At the r2SCAN level, trigonal Zn2SeS (P3m1) (temp. 600 K) shows a lattice thermal conductivity κL of 7.6 W m⁻¹ K⁻¹, a lattice thermal conductivity κ_pure of isotopically pure material of 7.8 W m⁻¹ K⁻¹, a phonon thermal conductivity κph in grains of size 100 nm of 3.9 W m⁻¹ K⁻¹, a phononic thermal diffusivity of 4.0 mm²/s, a constant-volume heat capacity of 1.92 MJ/(m³ K) and an anharmonic phonon line width in % of frequency (heat-capacity-weighted average) of 3.9.

According to r2SCAN, tetragonal SnInZr4 (P4/mcc) has an Im ε_inter at ħω = 3 eV of 13 and an Im ε_inter at ħω = 5 eV of 10.

At the r2SCAN level, SrZn3Al (I4mm) shows a real dielectric function ε1(633 nm) of -6.6 and an imaginary part of the dielectric constant at a wavelength of 633 nm of 20.

According to PBEsol, La2O2Te (I4/mmm) (+2.25% uniaxial strain along [110]) has a lowest q = 0 optical phonon frequency ν_opt (minus sign if imaginary) of 66.40 cm⁻¹, a mean κ_lat (T = 300 K) of 7.229 W m⁻¹ K⁻¹, a κ_lat ⊥ c at room temperature of 8.979 W m⁻¹ K⁻¹, a lattice thermal conductivity parallel to c (300 K) of 3.728 W m⁻¹ K⁻¹ and a direction-averaged lattice contribution to the thermal conductivity at room temperature with every element isotopically pure of 7.408 W m⁻¹ K⁻¹.

At the PET-OMAD-S (machine-learned potential) level, tetragonal SnCdAs2 (P-4m2) (remark: without LO-TO splitting) shows a maximum zone-center phonon frequency (no LO-TO splitting) of 221 cm⁻¹.

According to r2SCAN, cubic IrMgSr2O6 (Fm-3m) has a dE_g/dP of -12.8 meV/GPa, a computed V(dE_g/dV) of 1.80 eV, a computed derivative of the smallest direct gap with respect to ln V of 1.39 eV, a slope of ln(magnetic moment) vs. ln(volume) of 0.23 and a bulk modulus (K) of 141 GPa.

At the PBEsol level, orthorhombic Be2Cd2S3Se (Amm2) (P = 5 GPa) shows a lowest q = 0 optical phonon frequency ν_opt (minus sign if imaginary) of 41.29 cm⁻¹, an average ε∞ of 6.347 and a mean long-wavelength refractive index of 2.519.

At the r2SCAN level, monoclinic WScN3 (P2_1/m) (temp. 300 K) shows a median group velocity of heat-carrying phonons along the direction of lowest thermal conductivity of 2.0 km s⁻¹ and a median phonon lifetime (heat-carrying modes, minimum-κ direction) of 23 ps.

According to r2SCAN, orthorhombic BiFe2La5 (Fmmm) has a 5d-projected local density of states at the Fermi level per eV per lanthanum atom of 0.61, a 4f-projected local density of states at the Fermi level per eV per lanthanum atom of 0.056, a 3d-projected local density of states at the Fermi level per eV per iron atom of 0.37, a 6s-projected local density of states at the Fermi level per eV per bismuth atom of 0.010 and a 6p-projected local density of states at the Fermi level per eV per bismuth atom of 0.082.

According to GW (G0W0 from r²SCAN), beta-SeO2 (Pmc21) has a computed smallest direct gap of 6.17 eV, a quasiparticle renormalization factor Z at the VBM of 0.76, a quasiparticle renormalization factor Z at the CBM of 0.81, a computed band-gap energy (incl. SOC) of 5.90 eV and a computed min. direct gap (incl. SOC) of 6.14 eV.

At the r2SCAN level, monoclinic NbInO4 (C2/m) shows a single-crystal elastic constant C11 of 234 GPa, a single-crystal elastic constant C12 of 140 GPa, a single-crystal elastic constant C13 of 112 GPa, a single-crystal elastic constant C22 of 292 GPa, a single-crystal elastic constant C23 of 90.2 GPa and a single-crystal elastic constant C33 of 283 GPa.

At the r2SCAN level, orthorhombic Al2Ag (Pmmn) shows a dip position in the reflection spectrum of 550 nm and a reflectivity at the bottom of the spectral dip of 76 %.